* Sr2Mn2P2N (C2/m): DFT-r2SCAN volume dependence of the magnetic moment, ∂ln m/∂ln V 0.71, bulk modulus B 63.6 GPa
* Ga1 N1 O1 Zn1 (#156): DFT-HSE06 calculated E_gap 2.6 eV
* C2 Nb4 Ni1 S4 (#10): DFT-r2SCAN formation energy from the elements -1.0 eV/atom
* Ni1 Si1 Y1 (#62): DFT-r2SCAN intraband plasma frequency Ω_p 3.5 eV, Fermi-surface rms of the electron group velocity 0.38 ×10⁶ m/s, sum of the spin-up and spin-down DOS at the Fermi energy 0.56 per eV per atom, EPC constant λ 0.45, λ_tr 0.47, median phonon energy weighted by α_tr²F(ω)/ω 16 meV
* wurtzite AlN (P63mc), O on N's site next to S on N's site: DFT-r2SCAN (+2/0) thermodynamic transition level above the valence band edge 3.76 eV
* Hf6CuTe2 (P-62m): DFT-r2SCAN interband part of Im ε(ω) at a photon energy of 0.5 eV 63, interband part of Im ε(ω) at a photon energy of 0.75 eV 46, interband part of Im ε(ω) at a photon energy of 1 eV 38, interband part of Im ε(ω) at a photon energy of 1.25 eV 33, interband part of Im ε(ω) at a photon energy of 1.5 eV 30, interband part of Im ε(ω) at a photon energy of 2 eV 17
* Cd1 Cu1 Mn2 (#216), on the lattice of Mn2CuIn: DFT-PBEsol near-Fermi-level density of states (DOS, window half-width ≈ 0.2 eV) 0.848 states/eV per atom, average Fermi velocity 2.955 10⁵ m/s, spin polarization near E_F 2.21 %, maximum atom-resolved spin moment 3.387 Bohr magnetons
* Ba1 N2 Zr1 (#129), N self-interstitial (N_i), in the growth that favours it most: r²SCAN with HSE06 band edges (remark: further charges may be stable) E_form at the VBM (q = 0) 2.55 eV, E_form at the VBM (q = -1) 3.84 eV, E_form at the VBM (q = -2) 6.71 eV
* Mo1 N3 Sr1 (#1), Si on the N site (Si_N), site 1a at 0.65 0.38 0.68, in equilibrium with the phases into which the crystal would decompose: r²SCAN with HSE06 band edges midgap formation energy 3.31 eV
* amorphous Si53Mg30Al17 oxide: r²SCAN+rVV10 (remark: a learned potential made the glass) harmonic lattice specific heat C_V at 100 K 0.272 J/g·K, harmonic lattice specific heat C_V at 150 K 0.440 J/g·K, harmonic lattice specific heat C_V at 200 K 0.579 J/g·K, harmonic lattice specific heat C_V at 250 K 0.693 J/g·K, harmonic lattice specific heat C_V at 300 K 0.786 J/g·K, harmonic lattice specific heat C_V at 400 K 0.920 J/g·K
* Mg2 Rh3 Zr2 (#166): DFT-r2SCAN electric field gradient (EFG) V_zz at magnesium nuclei -1.43 ×10²¹ V/m², η_Q(Mg) 0.00, Mg quadrupolar coupling constant C_Q (absolute value) 6.87 MHz, highest-frequency Mg NQR line 2.06 MHz, electric field gradient (EFG) V_zz at zirconium nuclei 8.28 ×10²¹ V/m², η_Q(Zr) 0.00
* Cu1 Ir2 Li1 Mn4 Pt4 (#123): DFT-r2SCAN mass density 14.44 g/cc, decomposition energy ΔE_d (compound minus competing phases) 183 meV/atom, cohesive energy 5.00 eV/atom, DOS(E_F) 0.54 per eV per atom
* zinc-blende AlP (F-43m): r²SCAN with the gap of HSE06, with independent particles max. principal optical refractive index extrapolated to zero photon energy 2.69, single-oscillator energy E_0 5.9 eV
* α-cadmium sulphate: DFT-r2SCAN elastic constant C44 39.9 GPa, elastic constant C55 23.2 GPa, elastic constant C66 22.2 GPa
* cubic BaZrO3 (Pm-3m): DFT-r2SCAN highest LO frequency of the IR-active modes 691 cm⁻¹
* BaSe3 (P-421m): r²SCAN+rVV10 and r²SCAN elastic constant C11 60.4 GPa, elastic constant C12 34.4 GPa, elastic constant C13 20.7 GPa, elastic constant C33 59.1 GPa, elastic constant C44 26.2 GPa, elastic constant C66 36.2 GPa
* Al1 Mn1 Sn1 (#107): DFT-r2SCAN calculated E_gap 0.7 eV
* C3 Si2 Ti1 (#186), +1% uniaxial strain along [0001]: DFT-PBEsol (remark: without LO-TO splitting) highest Γ-point phonon frequency 840 cm⁻¹
* Ba2 Cr1 O6 W1 (#139): r²SCAN+U formation energy from the elements -2.7 eV/atom
* Br6 K1 Rh1 Tl2 (#14): r²SCAN+rVV10 convex hull distance ΔE_hull 39 meV/atom, cohesive energy 3.00 eV/atom, mass density 5.54 g/cc, formation energy with SOC -0.933 eV/atom
* Ba1 Cu1 Se3 Y1 (#63), at 600 K: r²SCAN+rVV10 frequency at which the normalised accumulated lattice thermal conductivity for 100 nm crystallites reaches 50% 50 cm⁻¹, frequency at which the normalised accumulated lattice thermal conductivity for 100 nm crystallites reaches 90% 130 cm⁻¹
* ordered Mg0.5Hg0.25Zn0.25S (#121), (102) facet: r²SCAN+rVV10 E_surf 0.6 J/m2
* Be1 Se4 Zn3 (#121), vanadium on the Zn site, site 4d at 0 0.5 0.25: r²SCAN with HSE06 band edges unpaired electron count at charge +1 2, unpaired electron count at charge 0 3
* ordered Mg0.5Cd0.5Pb2SSe2 (#8): HLE17 harmonic average of the effective mass of holes over crystal directions 0.603 m_0
* F6 Fr1 Ir1 (#12): r²SCAN shifted to the HSE06 gap calculated offset of the absorption onset above the band gap 0.06 eV, direct-transition absorption onset at α = 10 × 10⁴ cm⁻¹ 5.09 eV, α_direct at λ = 589 nm 1.7 per μm, maximum theoretical PV efficiency for a 0.5-micrometer-thick absorber (direct absorption only) 6.3 %
* TiP2S6 (Fdd2): GW (G₀W₀@r²SCAN) calculated minimum direct band gap 2.64 eV, QP weight at the VBM 0.73, renormalisation factor Z at the conduction-band minimum 0.68
* Ba3 Cu2 Ga9 (#71): DFT-r2SCAN Ga 4p PDOS per atom integrated over occupied states 2.4, E_F-referenced center of mass of the occupied Ga 4p partial DOS -3.17 eV
* cubic thallium manganese chloride, neutral vacancy on the Cl sublattice (V_Cl), 30-atom cell: DFT-PBEsol (remark: doubtful) total magnetic moment per cell 0.000 Bohr magnetons, maximum atom-resolved spin moment 4.169 Bohr magnetons
* Ag3 Br2 F6 Ru1 (#12): r²SCAN shifted to the HSE06 gap index of refraction at 589 nm along a principal axis tilted 16° from a 1.48, refractive index n along [010] at λ = 589 nm 1.80, refractive index n for 589 nm light polarised at 16° to the c axis 2.06
* Al1 Co1 Cu6 (#166), (11-20) facet, 6.0 Å film: DFT-PBEsol net spin moment 0.2 μ_B/atom
* Ge3 O2 Sc4 Y2 (#139), neutral vacancy on the Ge sublattice (V_Ge) (9-fold site), 33-atom cell: DFT-r2SCAN mean radial shift ⟨Δr⟩ of the defect's first neighbours (negative if inward) 0.041 Å, largest displacement of a host atom 0.144 Å
* Au1 Ca8 Pd2 (#8): DFT-r2SCAN N(E_F) with SOC 0.62 per eV per atom